- Au2 Ga2 Sn1 Sr1 (space group P-3m1, #164): r²SCAN cell volume V (Z = 1) 135.8 Å³, volume per atom 22.64 Å³
- Y1 Zn2 Zr1 (space group Amm2, #38): r²SCAN unit-cell volume (8 atoms) 166.8 Å³
- Ti3TaC3 (space group Cmcm): GFN1-xTB (tight binding) unit cell volume 292.6 Å³, number of formula units Z 4
- NaInAs (space group C2/m): PBEsol volume of the unit cell 296.6 Å³, number of formula units Z 4
- Mn1 N1 Sc1 Sn1 (space group P-6m2, #187): MACE-MPA-0 (machine-learned potential) volume of the unit cell 129.6 Å³, number of formula units Z 2
- Co4Ge7Si (space group C2): PBE cell volume 344.7 Å³, number of formula units Z 2
- As1 Ga4 In3 P6 (space group R3m, #160): GFN1-xTB (tight binding) unit cell volume (hexagonal axes, 42 atoms) 1004 Å³
- Sc2Pt3Si2 (space group Pbam): PBE unit cell volume 228.1 Å³, number of atoms in the cell 14
- cristobalite-type BAsO4 (space group I-4, #82): revPBE cell volume V 149.0 Å³, number of atoms in the cell 12
- CaC2-type YC2: r²SCAN unit cell volume 83.52 Å³, number of formula units Z 2, volume per atom 13.92 Å³
- F4 Mn1 Ni1 (space group Cmmm, #65): PBE+U unit cell volume 149.0 Å³, number of formula units Z 2, volume per atom 12.42 Å³
- Ba2 Cl4 K2 S1 (space group P21/m, #11): r²SCAN unit cell volume (72 atoms) 2306 Å³
- Ru2CoNi (space group P4/mmm): rSCAN volume of the conventional unit cell (4 atoms) 49.28 Å³, volume per atom 12.32 Å³
- TaSe2Br2 (space group P-1): r2SCAN+rVV10 conventional cell volume 259.6 Å³, number of atoms in the cell 10, volume per atom 25.96 Å³
- InGaNSb (space group Pmn21): HSE06 cell volume V (8 atoms) 168.7 Å³, volume per atom 21.09 Å³
- Se4 Te2 Zr3 (space group P-3m1, #164): PBE+D3(BJ) (remark: doubtful) unit cell volume 228.3 Å³, number of atoms in the cell 9
- Ru5Ge (space group P2/m): r²SCAN cell volume (6 atoms) 82.95 Å³
- Co3Pt2Pd2Ni (space group P-4m2): EAM (force field) conventional cell volume 103.3 Å³, number of formula units Z 1
- wurtzite SiGe (space group P63mc, #186): LDA volume of the conventional unit cell 83.63 Å³, number of formula units Z 2
- Al1 Cu1 Pt1 Ru1 (space group P42/mmc, #131): HSE06 (remark: doubtful) unit cell volume 106.8 Å³, number of formula units Z 2
- NaMgF3 (space group Pm-3m): SevenNet-0 (machine-learned potential) unit-cell volume (Z = 1) 61.83 Å³
- Co1 Li1 Nb1 S4 (space group P3m1, #156): r²SCAN volume of the conventional unit cell 116.7 Å³, number of formula units Z 1, volume per atom 16.67 Å³
- Cl1 I2 Rb3 (space group Immm, #71): MS1 cell volume (Z = 2) 569.7 Å³
- F4 Mn1 V1 (space group P2, #3): r2SCAN+U volume of the unit cell (Z = 3) 226.1 Å³
- Ba2 Fe1 La1 O6 (space group Fm-3m, #225): MACE-MPA-0 (machine-learned potential) (remark: not the ground state) volume of the conventional unit cell 612.1 Å³, number of formula units Z 4
- Ga5 In1 Sb6 (space group P3m1, #156): PBEsol unit-cell volume (Z = 1) 354.7 Å³, volume per atom 29.56 Å³
- La2 Pd2 Rh1 Sn3 Y1 (space group Amm2, #38): MACE-MPA-0 (machine-learned potential) unit cell volume (18 atoms) 423.5 Å³
- Au3 Ca4 Pt1 (space group Pmm2, #25): r²SCAN unit cell volume (Z = 1) 196.7 Å³
- Br4 Li2 Mg1 (space group Cmmm, #65): HSE06 unit cell volume 333.4 Å³, number of atoms in the cell 14, volume per atom 23.81 Å³
- Al2 As4 Mg1 Sn1 (space group I-42m, #121): r²SCAN (remark: doubtful: two programs disagree under PBEsol) unit cell volume 401.0 Å³, number of formula units Z 2, volume per atom 25.06 Å³
- Co1 Sb2 (space group I4/mcm, #140): HSEsol cell volume 217.6 Å³, number of atoms in the cell 12
- cubic SrF2 (space group Fm-3m, #225): PBEsol conventional cell volume (12 atoms) 191.9 Å³, volume per atom 15.99 Å³